Computed values

rev-vdW-DF2 gives Sb3Te4 (R-3m) a conventional cell volume (hexagonal axes) of 677.7 Å³ and a number of atoms in the cell of 21. GGA-PBEsol gives α-Ta2C a conventional cell volume of 40.89 Å³, a number of atoms in the cell of 3 and a volume per atom of 13.63 Å³. HSE03 gives Al3Ta5ZrC3 (Cm) a conventional cell volume of 351.5 Å³ and a number of atoms in the cell of 24. r2SCAN+U predicts that Cr2NiO7 (P21/c) has a conventional cell volume (40 atoms) of 592.0 Å³. r²SCAN predicts that ZrSrSi (P4/nmm) has a conventional cell volume (Z = 2) of 161.7 Å³. rev-vdW-DF2 predicts that MoV2WSe8 (Cm) has a conventional cell volume of 479.8 Å³, a number of atoms in the cell of 24 and a volume per atom of 19.99 Å³. r²SCAN gives Ba2SrWO6 (C2/m) a conventional cell volume (Z = 2) of 316.8 Å³. r2SCAN+rVV10 gives Cd3Hg (R-3m) a conventional cell volume (hexagonal axes, 12 atoms) of 261.6 Å³.